{"compound": "Tl₂Bi₅O₁₂", "space_group": "P1̄", "method": "DFT (r2SCAN)", "net moment per formula unit [μB]": 0.98}
{"compound": "Na4NpO5", "space_group": "I4/m", "method": "r2SCAN+U", "magnetic moment [μB/formula unit]": 0.00}
{"compound": "CsCl-type cobalt monosilicide", "space_group": "Pm3̄m", "method": "hybrid DFT (HSE06)", "net moment [μB/formula unit]": 0.94}
{"compound": "Sc₃In₅TaO₁₄", "space_group": "P321", "method": "DFT (r2SCAN)", "total spin moment [μB per formula unit]": 0.00}
{"compound": "NiGaTe₂", "space_group": "C2/m", "method": "r2SCAN+rVV10", "total magnetic moment per formula unit [μB]": 0.00}
{"compound": "cerium disilicide", "space_group": "I4₁/amd", "method": "DFT (r2SCAN)", "remark": "the magnetic order is undecided", "magnetic moment per formula unit [μB]": 0.91}
{"compound": "ZrTiMnRu", "space_group": "F4̄3m", "method": "DFT (PBEsol)", "net magnetic moment [μB/formula unit]": 0.24}
{"compound": "Rb4NiO4", "space_group": "C2/m", "method": "hybrid DFT (HSE06)", "remark": "another spin order may be lower", "net magnetic moment per formula unit [μB]": 2.00}
{"compound": "Y₃ThN₄", "space_group": "Pm3̄m", "method": "DFT (r2SCAN)", "magnetic moment [μB per formula unit]": 0.00}
{"compound": "V12Zn3Al", "space_group": "Pmmm", "method": "DFT (r2SCAN)", "net magnetic moment per formula unit [μB]": 0.00}
{"compound": "PdCo₂PtIn₂", "space_group": "P3m1", "method": "DFT (LDA)", "remark": "doubtful: the cells may differ in a second way, such as a distortion that only some of them made, so their differences needn't come from the stated change; another spin order may be lower", "magnetic moment [μB/formula unit]": 1.83}
{"compound": "CsUTe₂F", "space_group": "P2₁/m", "method": "r2SCAN+rVV10", "total spin moment [μB/formula unit]": 2.0}
{"compound": "Mg35Se", "space_group": "Pm", "method": "DFT (r2SCAN)", "magnetic moment [μB/formula unit]": 0.00}
{"compound": "cadmium sulfide", "space_group": "Imm2", "method": "r2SCAN+rVV10", "net magnetic moment per formula unit [μB]": 0.00}
{"compound": "B31 manganese phosphide", "method": "DFT (PBE)", "remark": "other calculations of this phase find no net moment", "total magnetic moment [μB/formula unit]": 1.40}
{"compound": "Hf₃V₃C₅N", "space_group": "P4/mmm", "method": "HSE12", "remark": "doubtful; another spin order may be lower", "total spin moment [μB per formula unit]": 3.21}
{"compound": "Co₃Cu₂Al₂", "space_group": "R3m", "method": "DFT (r2SCAN)", "remark": "another spin order may be lower", "magnetic moment [μB per formula unit]": 5.18}
{"compound": "Pd₄AgHg₃", "space_group": "P4/mmm", "method": "DFT (r2SCAN)", "net magnetic moment [μB/formula unit]": 0.00}
{"compound": "TlTmTe₂", "space_group": "R3̄m", "method": "r2SCAN+rVV10", "remark": "4f moments left out", "magnetic moment per formula unit [μB]": 0.00}
{"compound": "SrAg₂GeSe₄", "space_group": "I222", "method": "HSEsol", "total spin moment [μB/formula unit]": 0.00}
{"compound": "Mg₂CdBi₂", "space_group": "P3̄m1", "method": "DFT (r2SCAN)", "net moment [μB/formula unit]": 0.00}
{"compound": "α-molybdenum pentachloride", "method": "r2SCAN+U+rVV10", "magnetic moment per formula unit [μB]": 1.00}
{"compound": "GdPtAl₄Ge₂", "space_group": "C2/m", "method": "hybrid DFT (HSE06)", "remark": "another spin order may be lower", "net magnetic moment [μB/formula unit]": 7.07}
{"compound": "AgAl₄", "space_group": "P6₃/mmc", "method": "r2SCAN+rVV10", "net moment [μB/formula unit]": 0.00}